Calculated properties

Ba5Sb2Te(001) surface [Cmcm] | RPBE | non-dissociative N2 adsorption energy with the RPBE functional: -0.60 eV